## cubic Zr-Nb-Al compound ZrNbAl4 (space group #216)
MACE-MPA-0 (machine-learned potential) results
volume of the conventional unit cell: 406.1 Å³
number of atoms in the cell: 24